Calculated properties

Rb3Cu2CoF9 (C2)
functional: r²SCAN+U
Bader partial charge averaged over Rb sites: 0.90 e
Bader partial charge averaged over Cu sites: 1.43 e
Bader partial charge averaged over Co sites: 1.55 e
Bader partial charge averaged over F sites: -0.79 e

BiLiBr₄ (C2/m)
functional: r²SCAN+rVV10
Bader partial charge averaged over Li sites: 0.91 e
Bader partial charge averaged over Bi sites: 1.50 e
Bader partial charge averaged over Br sites: -0.60 e

AlSn4 (P2/c)
functional: r²SCAN
Bader partial charge averaged over Al sites: 0.69 e
Bader partial charge averaged over Sn sites: -0.17 e

Ga₂IrRhBa (P4/nmm)
functional: r²SCAN
Bader partial charge averaged over Ba sites: 1.26 e
Bader partial charge averaged over Rh sites: -0.73 e
Bader partial charge averaged over Ir sites: -1.32 e
Bader partial charge averaged over Ga sites: 0.40 e

OsFeSr₂O₆ (Fm3̄m)
functional: r²SCAN+U
Bader partial charge averaged over Sr sites: 1.64 e
Bader partial charge averaged over Fe sites: 1.94 e
Bader partial charge averaged over Os sites: 2.35 e
Bader partial charge averaged over O sites: -1.26 e

Mn₂Tl₃KCl₉ (P3̄m1)
functional: r²SCAN+U+rVV10
Bader partial charge averaged over K sites: 0.86 e
Bader partial charge averaged over Tl sites: 0.79 e
Bader partial charge averaged over Mn sites: 1.53 e
Bader partial charge averaged over Cl sites: -0.70 e

Ti₄Am₃YO₁₂ (P1)
functional: r²SCAN+U
Bader partial charge averaged over Y sites: 2.24 e
Bader partial charge averaged over Am sites: 1.77 e
Bader partial charge averaged over Ti sites: 2.19 e
Bader partial charge averaged over O sites: -1.36 e

MnPt12Cu3 (P4/mmm)
functional: r²SCAN
Bader partial charge averaged over Mn sites: 1.14 e
Bader partial charge averaged over Pt sites: -0.22 e
Bader partial charge averaged over Cu sites: 0.51 e

Cu₅Ca₄P₆ (Cmcm)
functional: r²SCAN
Bader partial charge averaged over Ca sites: 1.41 e
Bader partial charge averaged over Cu sites: 0.19 e
Bader partial charge averaged over P sites: -1.10 e

C15H11CrNO3 (P-1)
functional: r²SCAN+rVV10
Bader partial charge averaged over N sites: -1.30 e
Bader partial charge averaged over H sites: 0.09 e
Bader partial charge averaged over Cr sites: 1.19 e
Bader partial charge averaged over C sites: 0.19 e
Bader partial charge averaged over O sites: -1.24 e

V7Os (I4/mmm)
functional: r²SCAN
Bader partial charge averaged over V sites: 0.32 e
Bader partial charge averaged over Os sites: -2.22 e

C₁₂H₁₈MnO₁₄S₂ (P1̄)
functional: r²SCAN+U+rVV10
Bader partial charge averaged over Mn sites: 1.62 e
Bader partial charge averaged over H sites: 0.53 e
Bader partial charge averaged over C sites: 0.49 e
Bader partial charge averaged over O sites: -1.27 e
Bader partial charge averaged over S sites: 0.34 e